First-principles data

CaAg6Sb2 [#123] was studied in WC, where its conventional cell volume equals 190.9 Å³ and its number of atoms in the cell equals 9. Within PET-MAD-S 1.6+D3(BJ) (machine-learned potential), K2CaI4 [#139] is found to have a conventional cell volume (14 atoms) of 642.1 Å³. Within GGA-PBEsol, rocksalt strontium oxide [#225] is found to have a conventional cell volume (Z = 4) of 134.4 Å³. L12 ZrPt3 [#221] was studied in EAM (force field), where its conventional cell volume equals 69.81 Å³, its number of atoms in the cell equals 4 and its volume per atom equals 17.45 Å³. Within PET-OMat-S (machine-learned potential), CdMgSeTe [Pmn21] is found to have a conventional cell volume of 251.6 Å³ and a number of atoms in the cell of 8. Within GGA-PBEsol, Sb (antimony) [#225] is found to have a conventional cell volume (4 atoms) of 104.8 Å³ and a volume per atom of 26.21 Å³. MgTiB2H2 [#160] was studied in GGA-PBE, where its conventional cell volume (hexagonal axes) equals 150.7 Å³ and its number of atoms in the cell equals 18. InSn4 [Cmmm] was studied in GGA-PBEsol, where its conventional cell volume equals 266.2 Å³ and its number of formula units Z equals 2. Within GGA-PBEsol, BCT-zinc oxide is found to have a conventional cell volume of 99.26 Å³, a number of formula units Z of 4 and a volume per atom of 12.41 Å³. Within SevenNet-l3i5 (machine-learned potential), LaAlGe (lanthanum aluminum germanide) [#109] is found to have a conventional cell volume (Z = 4) of 284.0 Å³ and a volume per atom of 23.67 Å³. Within r2SCAN+SOC, TiSi2-type titanium digermanide is found to have a conventional cell volume (24 atoms) of 380.0 Å³. Within GGA-PBE, alpha-silicon nitride is found to have a conventional cell volume (28 atoms) of 299.4 Å³.